Computed values

crystal, symmetry, functional, result
BaRb2P2O6, #12, r2SCAN, 4p-projected electron count per Rb site in the occupied bands 6.0; normalized first moment of the occupied Rb 4p projected density of states about the VBM -9.47 eV; 5p-projected electron count per Ba site in the occupied bands 5.9; normalized first moment of the occupied Ba 5p projected density of states about the VBM -10.84 eV; 3p-projected electron count per P site in the occupied bands 1.5; normalized first moment of the occupied P 3p projected density of states about the VBM -5.00 eV
IrAcAsO, #129, r2SCAN, 6d-projected electron count per Ac site in the occupied bands 1.3; EF-referenced center of mass of the occupied Ac 6d partial DOS -4.38 eV; 5f-projected electron count per Ac site in the occupied bands 0.4; EF-referenced center of mass of the occupied Ac 5f partial DOS -3.82 eV; 5d-projected electron count per Ir site in the occupied bands 7.8; EF-referenced center of mass of the occupied Ir 5d partial DOS -3.75 eV
PbCaLi, #187, r2SCAN, 6s-projected electron count per Pb site in the occupied bands 1.7; EF-referenced center of mass of the occupied Pb 6s partial DOS -8.09 eV; 6p-projected electron count per Pb site in the occupied bands 4.0; EF-referenced center of mass of the occupied Pb 6p partial DOS -1.18 eV
Hf2Ta5Fe6, R-3m, r2SCAN, 5d-projected electron count per Hf site in the occupied bands 3.2; EF-referenced center of mass of the occupied Hf 5d partial DOS -2.19 eV; 5d-projected electron count per Ta site in the occupied bands 4.1; EF-referenced center of mass of the occupied Ta 5d partial DOS -2.25 eV; 3d-projected electron count per Fe site in the occupied bands 6.7; EF-referenced center of mass of the occupied Fe 3d partial DOS -2.51 eV
Ra3Tl2O5Cl2, #139, r2SCAN, 3p-projected electron count per Cl site in the occupied bands 5.7; EF-referenced center of mass of the occupied Cl 3p partial DOS -3.14 eV
Al3FeLa2, #194, r2SCAN, 5d-projected electron count per La site in the occupied bands 2.4; EF-referenced center of mass of the occupied La 5d partial DOS -2.05 eV; 4f-projected electron count per La site in the occupied bands 0.2; EF-referenced center of mass of the occupied La 4f partial DOS -1.30 eV; 3d-projected electron count per Fe site in the occupied bands 6.6; EF-referenced center of mass of the occupied Fe 3d partial DOS -2.57 eV
KH2ICl8, #2, r2SCAN+rVV10, 3p-projected electron count per K site in the occupied bands 6.0; normalized first moment of the occupied K 3p projected density of states about the VBM -11.71 eV; 1s-projected electron count per H site in the occupied bands 0.4; normalized first moment of the occupied H 1s projected density of states about the VBM -5.14 eV; 5p-projected electron count per I site in the occupied bands 3.3; 3p-projected electron count per Cl site in the occupied bands 5.4
RhRuMoW, #47, r2SCAN, 5d-projected electron count per W site in the occupied bands 4.8; EF-referenced center of mass of the occupied W 5d partial DOS -2.87 eV; 4d-projected electron count per Mo site in the occupied bands 5.2; EF-referenced center of mass of the occupied Mo 4d partial DOS -2.76 eV; 4d-projected electron count per Ru site in the occupied bands 7.2; EF-referenced center of mass of the occupied Ru 4d partial DOS -2.76 eV
CsRb2Ca2F7, I4/mmm, r2SCAN, 5p-projected electron count per Cs site in the occupied bands 5.9; normalized first moment of the occupied Cs 5p projected density of states about the VBM -4.68 eV; 4p-projected electron count per Rb site in the occupied bands 6.0; normalized first moment of the occupied Rb 4p projected density of states about the VBM -7.18 eV; 2p-projected electron count per F site in the occupied bands 5.8; normalized first moment of the occupied F 2p projected density of states about the VBM -0.78 eV
Sn4P3O12, #173, r2SCAN, 2p-projected electron count per O site in the occupied bands 5.0; normalized first moment of the occupied O 2p projected density of states about the VBM -3.67 eV
C7H5ClO2Os, P21/c, r2SCAN+rVV10, 2p-projected electron count per O site in the occupied bands 4.4; normalized first moment of the occupied O 2p projected density of states about the VBM -6.00 eV; 3p-projected electron count per Cl site in the occupied bands 5.5; normalized first moment of the occupied Cl 3p projected density of states about the VBM -1.99 eV
IrRh2Y3, #123, r2SCAN, 4d-projected electron count per Y site in the occupied bands 2.0; EF-referenced center of mass of the occupied Y 4d partial DOS -2.65 eV; 4d-projected electron count per Rh site in the occupied bands 8.4; EF-referenced center of mass of the occupied Rh 4d partial DOS -2.42 eV; 5d-projected electron count per Ir site in the occupied bands 8.1; EF-referenced center of mass of the occupied Ir 5d partial DOS -2.63 eV
Au5AgGe, #123, r2SCAN, 4p-projected electron count per Ge site in the occupied bands 3.1; EF-referenced center of mass of the occupied Ge 4p partial DOS -4.52 eV
Pt2LaSrP2, #194, r2SCAN, 3p-projected electron count per P site in the occupied bands 4.0; EF-referenced center of mass of the occupied P 3p partial DOS -3.51 eV
AuBa, #225, r2SCAN, 5p-projected electron count per Ba site in the occupied bands 6.0; EF-referenced center of mass of the occupied Ba 5p partial DOS -14.27 eV; 5d-projected electron count per Au site in the occupied bands 9.9; EF-referenced center of mass of the occupied Au 5d partial DOS -4.69 eV
Al2Ni6Ho3, #229, r2SCAN, 5d-projected electron count per Ho site in the occupied bands 2.3; EF-referenced center of mass of the occupied Ho 5d partial DOS -2.49 eV; 3d-projected electron count per Ni site in the occupied bands 8.9; EF-referenced center of mass of the occupied Ni 3d partial DOS -2.07 eV; 3p-projected electron count per Al site in the occupied bands 2.4; EF-referenced center of mass of the occupied Al 3p partial DOS -3.23 eV